DFT results

Formula; Space group; Method; Absorption cross section per unit volume of a small sphere in water from 400 to 700 nm [μm²/μm³]; Absorption cross section per unit volume of a small sphere in water from 700 to 1350 nm [μm²/μm³]
W2Cr; I4/mmm; r²SCAN; 9.4; 4.3